First-principles data

## O10 Os2 Sm3 [P-1]
r²SCAN results
remark: 4f levels left out
N(EF) including spin-orbit coupling: 0.21 per eV per atom